Calculated properties

When Y4Ru2Cu (space group R-3m) is calculated with DFT-r2SCAN, the unscreened Drude ħω_p is 3.21 eV, the lowest of the three principal unscreened plasma energies is 2.85 eV, the lowest bulk plasmon energy is 11.10 eV, the negative of the ratio of the real to the imaginary part of the permittivity at 633 nm is 0.19, the absorptance averaged over the solar spectrum in the opaque limit is 42 % and the visible light transmittance of a 10 nm film is 26 %.
When SrNi3Ga2 (space group P6/mmm) is calculated with DFT-r2SCAN, the unscreened Drude ħω_p is 4.50 eV, the lowest of the three principal unscreened plasma energies is 2.38 eV, the lowest bulk plasmon energy is 13.68 eV, the negative of the ratio of the real to the imaginary part of the permittivity at 633 nm is 0.97, the absorptance averaged over the solar spectrum in the opaque limit is 38 % and the visible light transmittance of a 10 nm film is 48 %.
We ran DFT-r2SCAN on Ca2Ga3 (space group Fdd2) and found that its unscreened Drude ħω_p is 3.23 eV, its lowest of the three principal unscreened plasma energies is 2.77 eV, its lowest bulk plasmon energy is 12.57 eV, its negative of the ratio of the real to the imaginary part of the permittivity at 633 nm is 0.33, its absorptance averaged over the solar spectrum in the opaque limit is 38 % and its visible light transmittance of a 10 nm film is 22 %.
We ran r2SCAN+rVV10 on Ta2NbSe6 (space group C2/m) and found that its unscreened Drude ħω_p is 2.62 eV, its lowest of the three principal unscreened plasma energies is 1.12 eV, its lowest bulk plasmon energy is 20.53 eV, its absorptance averaged over the solar spectrum in the opaque limit is 59 %, its visible light transmittance of a 10 nm film is 50 % and its spectral width of the hyperbolic regime is 0.10 eV.